DFT results

Calculations on GdNaS2 in R-3m with r²SCAN yield a cell volume (hexagonal axes, Z = 3) of 277.2 Å³ and a volume per atom of 23.10 Å³.